Simulation summary

- PdPt2Se4 (Fd-3m): hybrid DFT (HSE06) computed fundamental gap including spin–orbit effects 0.00 eV
- Cu3Au4 (C2/m): DFT (r2SCAN) computed fundamental gap including spin–orbit effects 0.00 eV
- PbSe (Pm-3m): r2SCAN+rVV10 computed fundamental gap including spin–orbit effects 0.00 eV; vs expt.: PbSe (Fm-3m): band gap = 0.27 eV (approximate)
- Na3MnNp3S8 (R-3m): DFT (r2SCAN) computed fundamental gap including spin–orbit effects 0.00 eV